Calculated properties

Within PET-OMat-S (machine-learned potential), Ag2 Au2 Bi1 Sn1 (Cmcm) is found to have a volume of the conventional unit cell (Z = 4) of 526.8 Å³.
Cu1 Mg4 Pt1 (I422) was studied in DFT-r2SCAN, where its cell volume V equals 217.8 Å³, its number of atoms in the cell equals 12 and its volume per atom equals 18.15 Å³.
BaIrAl (Pnma) was studied in DFT-r2SCAN, where its unit cell volume (Z = 4) equals 311.0 Å³.
Ir5PtIn3SnS4 (P2) was studied in DFT-HSE06, where its unit cell volume (Z = 1) equals 253.0 Å³.